Crystal; Symmetry; Functional; Result
Cd4SeS3; P-43m; PBEsol+D3(BJ); "unit cell volume 197.5 Å³; number of formula units Z 1"
K4B3N3; P321; r²SCAN; unit cell volume (10 atoms) 336.6 Å³
SrSeO4; P21/c; revPBE; "unit cell volume 383.5 Å³; number of atoms in the cell 24"
Sr2AlVO6; Fm-3m; GGA-PBEsol; "unit cell volume 433.8 Å³; number of formula units Z 4"
BaSnWO6; P312; GGA-PBEsol; unit cell volume (9 atoms) 140.3 Å³
In3N2P; I-4m2; N12; unit cell volume (12 atoms) 218.6 Å³
BaMgSi; P63/mmc; r²SCAN; "unit cell volume 184.2 Å³; number of atoms in the cell 6"
GaAl3P2As2; R3m; GGA-PBEsol; unit cell volume (hexagonal axes, 24 atoms) 517.2 Å³
MoO3·H2O; C2; r²SCAN+rVV10; "unit cell volume 291.2 Å³; number of atoms in the cell 28"
Na2(N3)F; C2/m; r²SCAN; unit cell volume (12 atoms) 155.5 Å³
BaTaNO2; P4/mmm; GGA-PBEsol; "unit cell volume 68.20 Å³; number of formula units Z 1"
Hf2Sn; I4/mmm; r²SCAN; "unit cell volume 130.0 Å³; number of formula units Z 2"